Calculated properties

Mg6TiO8 [Fm-3m], F on O's site, site 24e at 0.23 0 0, in the growth that favours it most / r²SCAN with HSE06 band edges (remark: further charges may be stable) / formation energy with the Fermi level at midgap: -0.67 eV
Cs<sub>2</sub>Pd(N<sub>3</sub>)<sub>4</sub> [P2<sub>1</sub>/c, #14], N vacancy defect, 4e site (0.16, 0.68, 0.63), in equilibrium with the decomposition products of the host / r²SCAN with HSE06 band edges (remark: Its formation energy is below zero at every Fermi level, so either the crystal takes up this defect in bulk, or a competing phase that would limit it isn't listed) / formation energy with the Fermi level at midgap: -1.05 eV
hexagonal RbMgF<sub>3</sub>, Cl replacing F, Wyckoff position 6h (0.52, 0.04, 0.25), at the chemical potential limit most favourable to the defect / r²SCAN with HSE06 band edges / formation energy with the Fermi level at midgap: 1.49 eV
TlBiTe2 [R-3m], Te on Tl's site, in the growth that favours it most / r²SCAN+rVV10 with HSE06 band edges (remark: further charges may be stable) / formation energy with the Fermi level at midgap: 1.11 eV
Sr2GaAlSe5 [Cmc21], Si on Ga's site, in the growth that favours it most / r²SCAN+rVV10 with HSE06 band edges (remark: further charges may be stable) / formation energy with the Fermi level at midgap: 0.10 eV
chalcopyrite AgGaS<sub>2</sub> [I-42d, #122], Ga antisite on the S site, defect formation energy minimized over growth conditions / r²SCAN with HSE06 band edges (remark: further charges may be stable) / formation energy with the Fermi level at midgap: 2.57 eV
La<sub>2</sub>GaN<sub>3</sub> [C2/c, #15], Zr replacing La, 8f site at (0.24, 0.21, 0.85), in equilibrium with the host's decomposition products / r²SCAN with HSE06 band edges (remark: further charges may be stable) / formation energy with the Fermi level at midgap: 1.18 eV
Zr<sub>3</sub>SiO<sub>8</sub> [I-42m, #121], O self-interstitial, defect formation energy minimized over growth conditions / r²SCAN with HSE06 band edges / formation energy with the Fermi level at midgap: 2.53 eV